Simulation summary

DFT (r2SCAN) gives AlPtSr (Pbcm, No. 57) an interband part of Im ε(ω) at a photon energy of 3 eV of 10 and an interband part of Im ε(ω) at a photon energy of 5 eV of 4.9. DFT (r2SCAN) gives Au3Mg3Sr (P6_3/m, No. 176) an interband part of Im ε(ω) at a photon energy of 0.5 eV of 88, an interband part of Im ε(ω) at a photon energy of 0.75 eV of 64, an interband part of Im ε(ω) at a photon energy of 1 eV of 39, an interband part of Im ε(ω) at a photon energy of 1.25 eV of 39, an interband part of Im ε(ω) at a photon energy of 1.5 eV of 30 and an interband part of Im ε(ω) at a photon energy of 2 eV of 15. DFT (r2SCAN) gives InNi4Sr2Sb3 (P-4m2, No. 115) an interband part of Im ε(ω) at a photon energy of 0.5 eV of 45, an interband part of Im ε(ω) at a photon energy of 0.75 eV of 27, an interband part of Im ε(ω) at a photon energy of 1 eV of 22, an interband part of Im ε(ω) at a photon energy of 1.25 eV of 15, an interband part of Im ε(ω) at a photon energy of 1.5 eV of 14 and an interband part of Im ε(ω) at a photon energy of 2 eV of 10. r2SCAN+rVV10 gives ScTe4 (P4/mcc, No. 124) an interband part of Im ε(ω) at a photon energy of 0.5 eV of 20, an interband part of Im ε(ω) at a photon energy of 0.75 eV of 11, an interband part of Im ε(ω) at a photon energy of 1 eV of 12, an interband part of Im ε(ω) at a photon energy of 1.25 eV of 17, an interband part of Im ε(ω) at a photon energy of 1.5 eV of 17 and an interband part of Im ε(ω) at a photon energy of 2 eV of 16. DFT (r2SCAN) predicts that SnZn2Ir4Ti (P4/mmm, No. 123) has an interband part of Im ε(ω) at a photon energy of 3 eV of 18 and an interband part of Im ε(ω) at a photon energy of 5 eV of 9.4. DFT (r2SCAN) predicts that InIr3Sc4 (P4/mmm, No. 123) has an interband part of Im ε(ω) at a photon energy of 0.5 eV of 43, an interband part of Im ε(ω) at a photon energy of 0.75 eV of 54, an interband part of Im ε(ω) at a photon energy of 1 eV of 46, an interband part of Im ε(ω) at a photon energy of 1.25 eV of 30, an interband part of Im ε(ω) at a photon energy of 1.5 eV of 19 and an interband part of Im ε(ω) at a photon energy of 2 eV of 9.5. DFT (r2SCAN) gives BaCaAg10 (Pmmm) an interband part of Im ε(ω) at a photon energy of 3 eV of 2.2 and an interband part of Im ε(ω) at a photon energy of 5 eV of 4.3. DFT (r2SCAN) predicts that InPd6Y (P4/mmm, No. 123) has an interband part of Im ε(ω) at a photon energy of 3 eV of 16 and an interband part of Im ε(ω) at a photon energy of 5 eV of 7.0. DFT (r2SCAN) gives V2Mn3Si (Cmmm) an interband part of Im ε(ω) at a photon energy of 3 eV of 20 and an interband part of Im ε(ω) at a photon energy of 5 eV of 11. DFT (r2SCAN) predicts that MgAu2Sn (Pm) has an interband part of Im ε(ω) at a photon energy of 0.5 eV of 96, an interband part of Im ε(ω) at a photon energy of 0.75 eV of 81, an interband part of Im ε(ω) at a photon energy of 1 eV of 53, an interband part of Im ε(ω) at a photon energy of 1.25 eV of 35, an interband part of Im ε(ω) at a photon energy of 1.5 eV of 26 and an interband part of Im ε(ω) at a photon energy of 2 eV of 19. DFT (r2SCAN) predicts that Nb6InTe8 (P-6, No. 174) has an interband part of Im ε(ω) at a photon energy of 0.5 eV of 1.7, an interband part of Im ε(ω) at a photon energy of 0.75 eV of 3.9, an interband part of Im ε(ω) at a photon energy of 1 eV of 13, an interband part of Im ε(ω) at a photon energy of 1.25 eV of 13, an interband part of Im ε(ω) at a photon energy of 1.5 eV of 13 and an interband part of Im ε(ω) at a photon energy of 2 eV of 17. r2SCAN+rVV10 predicts that TlMo3Te3 (P63/m) has an interband part of Im ε(ω) at a photon energy of 0.5 eV of 0.04, an interband part of Im ε(ω) at a photon energy of 0.75 eV of 0.80, an interband part of Im ε(ω) at a photon energy of 1 eV of 1.5, an interband part of Im ε(ω) at a photon energy of 1.25 eV of 4.6, an interband part of Im ε(ω) at a photon energy of 1.5 eV of 6.3 and an interband part of Im ε(ω) at a photon energy of 2 eV of 13. DFT (r2SCAN) gives ordered CoGa0.25Al0.75 (Pmmm, No. 47) an interband part of Im ε(ω) at a photon energy of 3 eV of 10 and an interband part of Im ε(ω) at a photon energy of 5 eV of 8.6. DFT (r2SCAN) gives ZrMoP (Pnma) an interband part of Im ε(ω) at a photon energy of 0.5 eV of 82, an interband part of Im ε(ω) at a photon energy of 0.75 eV of 57, an interband part of Im ε(ω) at a photon energy of 1 eV of 40, an interband part of Im ε(ω) at a photon energy of 1.25 eV of 27, an interband part of Im ε(ω) at a photon energy of 1.5 eV of 20 and an interband part of Im ε(ω) at a photon energy of 2 eV of 18. DFT (r2SCAN) gives Ca2Au2Sn (P4/mbm) an interband part of Im ε(ω) at a photon energy of 0.5 eV of 83, an interband part of Im ε(ω) at a photon energy of 0.75 eV of 53, an interband part of Im ε(ω) at a photon energy of 1 eV of 25, an interband part of Im ε(ω) at a photon energy of 1.25 eV of 16, an interband part of Im ε(ω) at a photon energy of 1.5 eV of 18 and an interband part of Im ε(ω) at a photon energy of 2 eV of 16. DFT (r2SCAN) gives AlAg2Sr2 (Fdd2, No. 43) an interband part of Im ε(ω) at a photon energy of 0.5 eV of 44, an interband part of Im ε(ω) at a photon energy of 0.75 eV of 37, an interband part of Im ε(ω) at a photon energy of 1 eV of 37, an interband part of Im ε(ω) at a photon energy of 1.25 eV of 28, an interband part of Im ε(ω) at a photon energy of 1.5 eV of 25 and an interband part of Im ε(ω) at a photon energy of 2 eV of 12.